Calculations on Rb₂NaLiCa₄I₁₂ (C2/m) with r²SCAN+rVV10 yield a total magnetic moment per formula unit of 0.00 μB. Calculations on Ca₂Te₂O₇ (Fd3̄m) with DFT-r2SCAN yield a total spin moment per formula unit of 0.00 μB. With r²SCAN+U, we obtain for marokite (CaMn₂O₄) a magnetic moment of 0.00 μB/formula unit. Calculations on Sn₆SiO₈ (F4̄3m) with DFT-HSE06 yield a total spin moment per formula unit of 0.00 μB. With DFT-r2SCAN, we obtain for Hf6PtBi2 (P-62m) a magnetic moment of 0.00 μB/formula unit. Calculations on Ca2Co2GaC (Immm) with DFT-r2SCAN yield a total magnetic moment of 0.00 μB per formula unit. With DFT-r2SCAN, we obtain for SrLu₂Ga₂O₇ (I4/mmm) a magnetic moment of 0.00 μB/formula unit. Calculations on NaMn₃Ru₃P₄ (P6̄m2) with DFT-PBE yield a magnetic moment of 0.00 μB per formula unit. With DFT-HSE06, we obtain for CsOH (cesium hydroxide) (Pnna) a net moment per formula unit of 0.00 μB. With DFT-r2SCAN, we obtain for CaY2O (R-3m) a magnetic moment per formula unit of 0.00 μB. With PBE+U, we obtain for Sr4V2Fe7O17 (C2) (remark: another spin order may be lower) a magnetic moment of 8.01 μB/formula unit. With DFT-r2SCAN, we obtain for FeBSe₃ (C2/m) a total spin moment per formula unit of 0.00 μB.